Q: What does r2SCAN+rVV10 and r2SCAN give for BiSb3Te6 [Cm, monoclinic] (remark: signs depend on the cell's orientation)?
A: The e11 component of the piezoelectric stress tensor is -0.08 C m⁻², the e12 component of the piezoelectric stress tensor is 0.02 C m⁻², the e13 component of the piezoelectric stress tensor is -0.05 C m⁻², the e15 component of the piezoelectric stress tensor is 0.02 C m⁻², the e24 component of the piezoelectric stress tensor is -0.27 C m⁻² and the e26 component of the piezoelectric stress tensor is -0.17 C m⁻².

Task: estimate the r2SCAN with HSE06 band edges result for a vanadium antisite on the aluminum site in AlVO4 [I-4, tetragonal] (remark: further charges may be stable).
Answer: no. of unpaired electrons for defect charge +2 0.00, no. of unpaired electrons for defect charge +1 1 and no. of unpaired electrons for defect charge 0 2

Q: What does PBEsol give for Ca5MgTe6 [C2/m, monoclinic]?
A: The enthalpy of formation is -1.50 eV atom⁻¹.

Q: What does r2SCAN give for Cr5Mn [C2/m, monoclinic]?
A: The plasma energy ħω_p is 2.49 eV, the RMS Fermi velocity is 2.38 ×10⁵ m/s, the ρ_0λ product is 20.2 ×10⁻¹⁶ Ω m², the lowest plasma frequency ω_p is 2.20 eV, the maximum Drude plasma frequency is 2.66 eV and the ρ × λ (best axis) is 16.2 ×10⁻¹⁶ Ω m².

Q: What does HSE06 give for CdS [P6_3mc, hexagonal]?
A: The calculated lowest direct bandgap is 2.18 eV and the calculated E_g (with SOC) is 2.17 eV.
In the lab, CdS (zincblende, F-43m) shows a band gap of 2.53 eV (300 K, direct) and a band gap of 2.4 eV (300 K, direct).

Q: What does PBEsol give for CsZnP [P-6m2]?
A: The volume per atom is 27.1 Å³/atom.

Task: estimate the HSE06 result for the Si 2p3/2 core level of BaSi7N10 [Pc].
Answer: core-level binding energy referenced to the VBM 99.32 eV

Task: estimate the r2SCAN result for Au3Zn2Sn2 [C2/m].
Answer: Re ε_r at 633 nm wavelength -16 and ε″(633 nm) 18

Task: estimate the GW (G₀W₀@r2SCAN) result for Sn2GeSi [I-42d, tetragonal].
Answer: calculated energy band gap 0.50 eV

Task: estimate the r2SCAN, against HSE06's band edges result for a substitutional nitrogen impurity at the oxygen site in Zr2O3S [P2_1, monoclinic].
Answer: donor ionization energy 2.54 eV, acceptor ionization energy 1.57 eV and depth of the deepest N level 1.57 eV

Task: estimate the r2SCAN result for a self-trapped electron in zinc-blende BP [F-43m] (remark: no self-trapped carrier was found).
Answer: E_trap 0.00 eV

Q: What does r2SCAN give for SrZnGaGe2 [I-4m2, tetragonal]?
A: The bulk modulus B is 58 GPa.

Q: What does r2SCAN give for Rb2NaCmF6 [I4/m, tetragonal]?
A: The depth of the opposite-spin VBM below the overall VBM is 2.70 eV and the absolute difference between majority- and minority-spin CBM energies is 0.02 eV.

Q: What does rev-vdW-DF2 give for Fe4STe3 [P4mm, tetragonal] (+1.5% biaxial strain in the (001) plane)?
A: The strain energy E_s is 3.940 meV/atom and the mean in-plane normal stress in the tension-positive convention is 2.011 GPa.

Q: What does r2SCAN give for Ca2Rh3IrGe4 [P-4m2, tetragonal]?
A: The Fermi-level DOS including spin-orbit effects is 0.27 per eV per atom.

Task: estimate the r2SCAN with HSE06 band edges result for a substitutional silicon impurity at the oxygen site in ferroelectric orthorhombic ZrO2 (site 4a at 0.13 0.43 0.36) (remark: further charges may be stable).
Answer: (4+/2+) CTL above the VBM 3.40 eV, (4+/2+) CTL below the CBM 2.09 eV, (2+/+) CTL above the VBM 3.84 eV, (2+/+) CTL below the CBM 1.65 eV, (+/0) CTL above the VBM 3.87 eV and (+/0) CTL below the CBM 1.62 eV

Q: What does r2SCAN+rVV10 give for C20H24CuN2O4 [P-1]?
A: The elastic stiffness constant C44 is 9.3 GPa, the elastic stiffness constant C55 is 11.7 GPa, the elastic stiffness constant C66 is 18.2 GPa, the elastic stiffness constant C14 is 1.6 GPa, the elastic stiffness constant C15 is -0.3 GPa and the elastic stiffness constant C16 is 10.0 GPa.

Q: What does PBE0 give for a substitutional gallium impurity at the tin site complexed with the oxygen vacancy in cassiterite (SnO2) (remark: at or just beyond a band edge in HSE06)?
A: The (+/0) CTL above the VBM is 3.29 eV and the (+/0) CTL below the CBM is 0.26 eV.

Q: What does r2SCAN give for recoil-free γ-ray resonance absorption by tin-119 in Sr2Ni3IrSn4 [P-4m2, tetragonal]?
A: The mean isomer shift δ with respect to CaSnO3 or SnO2 is 1.74 mm/s.

Task: estimate the r2SCAN+U shifted to the HSE06 gap result for SrLa3Ni2O8 [Amm2, orthorhombic].
Answer: calculated offset of the absorption onset above the band gap 0.19 eV, threshold energy for direct absorption of 10 per micrometer 1.57 eV, absorption coefficient at 589 nm from direct transitions 19 per μm and ideal solar conversion efficiency of a 0.5 micron thick PV cell without phonon-assisted absorption 26.2 %

Q: What does r2SCAN give for Pr2NpO6 [Pnnm, orthorhombic]?
A: The Np spin moment magnitude (with SOC, without 4f moments) is 0.93 μ_B and the net spin magnetisation M_spin of the non-4f electrons with SOC is 0.94 μB per formula unit.

Q: What does r2SCAN give for RbNa2B6O10Cl [P2_12_12_1, orthorhombic]?
A: The average QTAIM charge of Rb is 0.89 e, the average QTAIM charge of Na is 0.90 e, the average QTAIM charge of B is 2.43 e, the average QTAIM charge of O is -1.64 e and the average QTAIM charge of Cl is -0.86 e.

Task: estimate the r2SCAN result for the Pt3B2 (10-11) surface [R-3c, rhombohedral] (outermost layer Pt, subsurface B).
Answer: outward relaxation of surface Pt atoms relative to the slab center -0.50 Å

Q: What does r2SCAN+rVV10 give for LiPtPb [F-43m, cubic]?
A: The volume per atom is 20.8 Å³/atom.

Task: estimate the r2SCAN+rVV10 result for the LiAl2SbTe2 (010) surface [Cmc2_1, orthorhombic].
Answer: surface IP 5.05 eV

Task: estimate the HSE06 result for Cd2SnSiAs4 [I-4, tetragonal].
Answer: hole Fermi surface complexity factor (HSE06) 1.1, smallest principal hole effective mass (HSE06) 0.34 m0, HSE06 hole effective mass along the heaviest direction 0.52 m0, smallest HSE06 direct gap between the top two valence bands near the band edge 0.08 eV, assured valence-band Fermi surface complexity factor N_v*K* from HSE06 1.1 and assured valence-band density of states effective mass at the HSE06 level 0.46 m0

Q: What does DD-RSH-CAM give for O on P's site in CuAu-ordered Ga2AsP [P-4m2]?
A: The (+/0) CTL above the VBM is 1.08 eV, the (+/0) CTL below the CBM is 0.83 eV, the (0/-) CTL above the VBM is 1.09 eV and the (0/-) CTL below the CBM is 0.82 eV.

Task: estimate the r2SCAN result for Zr3Ti [Imm2, orthorhombic].
Answer: average Bader volume of Zr 23.0 Å³ and average Bader volume of Ti 18.9 Å³

Q: What does HSE06 give for Na3SmDy2Se6 [C2/m, monoclinic] (remark: 4f levels left out)?
A: The calculated lowest direct bandgap is 3.07 eV.

Q: What does PBEsol give for Mg4ZnO5 [R-3m, rhombohedral]?
A: The Debye temperature (elastic) is 784.4 K.

Q: What does r2SCAN+rVV10 give for SrSc4Pt5 [P4/mmm]?
A: The enthalpy of formation is -1.20 eV atom⁻¹.

Q: What does r2SCAN shifted to the HSE06 gap give for Li8PuS6 [R-3, rhombohedral]?
A: The ordinary refractive index at 589 nm is 2.33 and the refractive index at 589 nm for light polarized along c is 2.34.